* Ca2NH (space group Fd-3m), CB electrons: r2SCAN with spin–orbit coupling maximum power factor per unit relaxation time (PF/τ) at room temperature 6.5 ×10¹⁰ W/(m K² s), maximum power factor per unit relaxation time (PF/τ) at 600 K 19 ×10¹⁰ W/(m K² s), maximum power factor per unit relaxation time (PF/τ) at 900 K 31 ×10¹⁰ W/(m K² s)
* La3YO6 (space group R-3), CB electrons: HSE06 with spin–orbit coupling maximum power factor per unit relaxation time (PF/τ) at room temperature 2.9 ×10¹⁰ W/(m K² s), maximum power factor per unit relaxation time (PF/τ) at 600 K 8.1 ×10¹⁰ W/(m K² s), maximum power factor per unit relaxation time (PF/τ) at 900 K 13 ×10¹⁰ W/(m K² s)